DFT results

compound, symmetry, case, theory, remark, result
Li₂AgPS₄, I4̄2m, -, hybrid DFT (HSE06), -, lowest optical phonon at the zone centre (negative if imaginary) 53.90 cm⁻¹
RuK₂Cl₄Br₂, I4/mmm, -, PBEsol+DMFT, -, computed band gap 0.36 eV
RhK₂O₂F, P3̄m1, -, RPA@r²SCAN, -, formation energy -1.76 eV per atom
Sm-123 (SmBCO), -, -, DFT (r2SCAN), -, field gradient Vzz (Ba) -10.3 ×10²¹ V/m²; field gradient's asymmetry (Ba) 0.89; quadrupole coupling size (Ba) 58.7 MHz; highest NQR line (Ba) 33.0 MHz
Zr2AlSi, Amm2, -, DFT (r2SCAN), -, "electrons per atom (filled shells, Zr 4d) 3.2; band centre from the Fermi level (filled shells, Zr 4d) -1.71 eV; electrons per atom (filled shells, Al 3p) 2.3; band centre from the Fermi level (filled shells, Al 3p) -2.67 eV; electrons per atom (filled shells, Si 3p) 3.0; band centre from the Fermi level (filled shells, Si 3p) -3.03 eV"
Mo2RhAl, P4/mmm, on the lattice of Mo2RhCo, DFT (r2SCAN), -, elastic constant C13 278.4 GPa; elastic constant C33 362.5 GPa; elastic constant C44 204.5 GPa; Poisson's ratio (Hill average) 0.333; longitudinal speed of sound in a polycrystal 7.023 km/s; transverse speed of sound in a polycrystal 3.512 km/s
GaPt₆Y₂B, R3̄m, -, DFT (r2SCAN), -, "electrons per atom (filled shells, Y 4d) 1.9; band centre from the Fermi level (filled shells, Y 4d) -3.21 eV; electrons per atom (filled shells, Pt 5d) 8.9; band centre from the Fermi level (filled shells, Pt 5d) -3.68 eV; electrons per atom (filled shells, Ga 4s) 1.1; band centre from the Fermi level (filled shells, Ga 4s) -8.05 eV"
HfZr2InN, P4/mmm, -, DFT (r2SCAN), -, field gradient Vzz (N) -2.63 ×10²¹ V/m²; field gradient's asymmetry (N) 0.00; quadrupole coupling size (N) 1.30 MHz; highest NQR line (N) 0.976 MHz
WVCa₂O₆, C2/m, -, r²SCAN+U, -, energy above hull 21 meV/atom; density 5.82 g/cm³
SnIn₃Ti₁₂, Pmmm, -, DFT (r2SCAN), -, nearest neighbours (Ti–Ti) 2.63 Å; nearest neighbours (Ti–In) 2.95 Å; nearest neighbours (Ti–Sn) 2.95 Å
AuCa₂Sb, P4/mmm, Sb-121 Mossbauer data, r²SCAN+rVV10, -, isomer shift against InSb (Sb) 0.34 mm/s; quadrupole coupling (Sb) -2.69 mm/s; field gradient Vzz (Sb) 6.14 ×10²¹ V/m²; field gradient's asymmetry (Sb) 0.00
Aurivillius-phase SBT, Cmc2₁, "F dopant on an O site (FO), Wyckoff 4a (0, 0.21, 0.48), at the chemical potential limit that most favors the defect", r²SCAN with HSE06 band edges, further charges may be stable, formation energy with Fermi level at valence band top (charge +1) -2.49 eV; formation energy with Fermi level at valence band top (charge 0) 1.26 eV
Al₃Ga₄AuBa₂, P4̄m2, -, DFT (r2SCAN), -, field gradient Vzz (Ba) -2.36 ×10²¹ V/m²; field gradient's asymmetry (Ba) 0.47; quadrupole coupling size (Ba) 13.5 MHz; highest NQR line (Ba) 6.98 MHz
SiO₃, C2/c, -, DFT (r2SCAN), -, formation energy -1.84 eV per atom
amorphous Sn66Zn29Si5 oxide, -, -, r²SCAN with HSE06's shift, a learned potential made the glass, computed Tauc gap 2.307 eV; refractive index at 633 nm 2.037
GaBiS₃, Ama2, -, r²SCAN shifted to the HSE06 gap+SOC, -, computed onset above band gap 0.24 eV; onset of direct absorption at 10 per μm 2.56 eV; direct absorption at 589 nm 0.00 per μm; efficiency of an ideal solar cell 0.5 μm thick by direct absorption 16.2 %
LaV₀.₆₂₅Sc₀.₃₇₅O₃, P2₁/c, random mixed crystal, hybrid DFT (HSE06), -, computed band gap 2.72 eV
Zn₂SiSe₄, I4̄2m, -, DFT (r2SCAN), -, largest Pockels coefficient 3.67 pm/V; largest n3r 55.9 pm/V; largest n3r over the permittivity along the field 6.23 pm/V
a-O₆₆.₆₇Te₃₃.₃₃, -, "K at an interstitial site (Kᵢ), arithmetic mean over sites", hybrid DFT (HSE06), this method missed its lab check; a learned potential made the glass; only 3 of 6 sites gave a value, vertical level above valence band (charge 0 to +1) 0.56 eV; vertical level below conduction band (charge 0 to +1) 3.39 eV
Sn4AsSe6, Cc, -, r²SCAN+rVV10, -, mean Bader charge (Sn) 0.94 e; mean Bader charge (As) 0.40 e; mean Bader charge (Se) -0.69 e
SrGeOS₂, P2₁2₁2₁, -, DFT (r2SCAN), -, elastic constant (C11) 41.9 GPa; elastic constant (C12) 21.2 GPa; elastic constant (C13) 17.3 GPa; elastic constant (C22) 78.9 GPa; elastic constant (C23) 22.0 GPa; elastic constant (C33) 45.7 GPa
CBrN, Pmmn, pressurized to 2 GPa, PET-OMat-S+D3(BJ) (machine-learned potential), -, lowest optical phonon at the zone centre (negative if imaginary) 64.62 cm⁻¹
Cu₂BaTe₂Se₆, P1̄, -, r²SCAN+rVV10, -, elastic constant (C44) 10.1 GPa; elastic constant (C55) 17.6 GPa; elastic constant (C66) 26.2 GPa; elastic constant (C14) 2.9 GPa; elastic constant (C15) -7.5 GPa; elastic constant (C16) 8.4 GPa
InGaP₂(100) (P4̄m2) [zincblende (110)] with an AgInS₂(110) (I4̄2d) overlayer, -, -, r²SCAN+rVV10, -, work of separation 1.45 J/m²; shortest distance across 2.32 Å; interface dipole 0.12 eV